First-principles data

Q: What does DFT (PBE) give for Fe (Fm-3m, cubic) (remark: doubtful)?
A: The unit cell volume is 40.92 Å³, the number of atoms in the cell is 4 and the volume per atom is 10.23 Å³.

Task: estimate the r²SCAN+rVV10 result for Sr2BiScO6 (P2_1/c, monoclinic).
Answer: unit cell volume 273.6 Å³, number of formula units Z 2 and volume per atom 13.68 Å³

Task: estimate the DFT (PBEsol) result for Rb5CuO2Te (P4/mmm).
Answer: unit cell volume 288.2 Å³, number of formula units Z 1 and volume per atom 32.02 Å³

Q: What does MACE-MPA-0 (machine-learned potential) give for lautite (CuAsS)?
A: The unit cell volume is 241.1 Å³, the number of atoms in the cell is 12 and the volume per atom is 20.09 Å³.